Calculated properties

- Ag$_2$CuFeO$_4$ in P2/m: r2SCAN+U unit-cell volume 96.64 Å³, number of atoms in the cell 8, volume per atom 12.08 Å³
- Pt2Al in I4/mmm: PBEsol volume of the conventional unit cell (6 atoms) 86.47 Å³
- MgTiSiO$_5$ in P1: r2SCAN unit-cell volume (Z = 2) 169.3 Å³
- Rb$_2$HgBiF$_6$ in Fm$\bar{3}$m: PET-MAD-S 1.6 (machine-learned potential) conventional cell volume (40 atoms) 867.1 Å³
- Hf$_3$MoRu$_2$ in P4/mmm: WC cell volume V 102.0 Å³, number of atoms in the cell 6, volume per atom 17.00 Å³
- Sr$_3$TaNb$_2$O$_9$ in P$\bar{3}$m1: MACE-MPA-0 (machine-learned potential) unit cell volume 202.9 Å³, number of formula units Z 1
- CuCdAlTe$_3$ in Cm: HSE06+D3 cell volume V 341.6 Å³, number of formula units Z 2, volume per atom 28.47 Å³
- GeV$_2$Se$_5$ in P$\bar{1}$: r2SCAN+rVV10 unit cell volume 694.1 Å³, number of formula units Z 4
- Mo$_4$GaC$_2$As in P$\bar{6}$m2: PET-OMAD-S (machine-learned potential) cell volume V (Z = 1) 104.7 Å³
- fcc Pt: r2SCAN conventional cell volume 61.30 Å³, number of atoms in the cell 4
- Al$_2$B$_2$As$_3$Sb in Cm: PBEsol unit cell volume (Z = 2) 304.7 Å³, volume per atom 19.05 Å³
- AsTaO4 in Pc: MACE-MPA-0 (machine-learned potential) cell volume V 161.6 Å³, number of atoms in the cell 12